silicon (Ia-3), at 300 K | r2SCAN | median vg (heat carriers): 3.8 km/s
scandium dioxide (C2/m) | derived from HSE06 under pressure (with r²SCAN+rVV10's cells and pressures) | magnitude of the HSE06 bandgap deformation potential aV: 2.29 eV
Na4Mn3TaS8 (sodium manganese tantalum sulfide) (R-3m) | r2SCAN | plasma energy ħω_p: 1.57 eV | root mean square (RMS) electron velocity on the Fermi surface: 2.39 ×10⁵ m/s | figure of merit ρ0λ: 51.5 ×10⁻¹⁶ Ω m² | plasma frequency along the direction where it is lowest: 0.56 eV | maximum plasma frequency: 1.89 eV | electrical resistivity times electron mean free path (ρ·λ) for transport along the best axis: 36.6 ×10⁻¹⁶ Ω m²
Ca-Pt-Pd-Al compound Ca2PtPd3Al4 (P-4m2) | HSE06 | density of states N(E) averaged over approximately EF ± 0.4 eV: 0.379 states/eV per atom